First-principles data

| Formula | Symmetry | Functional | Remark | Result |
|---|---|---|---|---|
| Cd4SSeTe2 | I-42m, No. 121 | r2SCAN+rVV10 | - | Se 4p electron count per atom (filled states) 5.2; occupied Se 4p band centre relative to the VBM -2.21 eV; S 3p electron count per atom (filled states) 5.2; occupied S 3p band centre relative to the VBM -2.61 eV |
| Ba6O8Zr | Fm-3m, No. 225 | r2SCAN | - | electronic part of the relative permittivity at the r²SCAN level 3.67 |
| rock-salt SZr | - | r2SCAN+rVV10 | - | theoretical density 5.79 g cm⁻³; cohesive energy 6.14 eV per atom; Fermi-level density of states 0.648 per eV per atom |
| Ge2Mg2O8Sn | C2/m, No. 12 | r2SCAN+D3(BJ)-ATM | doubtful: it includes the strain energy of another functional's geometry | E_mix (ref. Mg2Ge3O8 and Mg2Sn3O8, both C2/m) 21.61 meV atom⁻¹ |